{"formula": "ThIrGe", "sg": "Pnma, orthorhombic", "case": "compare: mixture", "xc": "LDA against the same mixture", "energy in LDA above the mixture of its competing phases [meV per atom]": -20}
{"formula": "Li2Fe4S7", "sg": "P1, triclinic", "case": "compare: mixture", "xc": "LDA against the same mixture", "energy in LDA above the mixture of its competing phases [meV per atom]": 217}
{"formula": "TiRe4OsN2", "sg": "P-3m1", "case": "compare: mixture", "xc": "LDA against the same mixture", "energy in LDA above the mixture of its competing phases [meV per atom]": 63}
{"formula": "Li5Nd3C2", "sg": "P4/mmm, tetragonal", "case": "compare: mixture", "xc": "LDA against the same mixture", "energy in LDA above the mixture of its competing phases [meV per atom]": 42}
{"formula": "HfGeSi", "sg": "Cmcm, orthorhombic", "case": "compare: mixture", "xc": "LDA against the same mixture", "energy in LDA above the mixture of its competing phases [meV per atom]": -15}
{"formula": "Y6B7F6", "sg": "Amm2, orthorhombic", "case": "compare: mixture", "xc": "LDA against the same mixture", "energy in LDA above the mixture of its competing phases [meV per atom]": 73}
{"formula": "Rb2CoS3", "sg": "C2/m", "case": "compare: mixture", "xc": "LDA against the same mixture", "energy in LDA above the mixture of its competing phases [meV per atom]": 81}
{"formula": "Ni2Mo3O8", "sg": "P6_3mc, hexagonal", "case": "compare: mixture", "xc": "LDA against the same mixture", "energy in LDA above the mixture of its competing phases [meV per atom]": -11}
{"formula": "YTiB4", "sg": "P6/mmm, hexagonal", "case": "compare: mixture", "xc": "LDA against the same mixture", "energy in LDA above the mixture of its competing phases [meV per atom]": 18}
{"formula": "UMnSbN", "sg": "P4/nmm", "case": "compare: mixture", "xc": "LDA against the same mixture", "energy in LDA above the mixture of its competing phases [meV per atom]": 81}
{"formula": "Zr6Pt16Si7", "sg": "Fm-3m, cubic", "case": "compare: mixture", "xc": "LDA against the same mixture", "energy in LDA above the mixture of its competing phases [meV per atom]": 42}
{"formula": "Ir3Si", "sg": "I4/mcm", "case": "compare: mixture", "xc": "LDA against the same mixture", "energy in LDA above the mixture of its competing phases [meV per atom]": 2}
{"formula": "ScCo2B2", "sg": "I4/mmm, tetragonal", "case": "compare: mixture", "xc": "LDA against the same mixture", "energy in LDA above the mixture of its competing phases [meV per atom]": -13}
{"formula": "LaOsI", "sg": "P-3m1, trigonal", "case": "compare: mixture", "xc": "LDA against the same mixture", "energy in LDA above the mixture of its competing phases [meV per atom]": 87}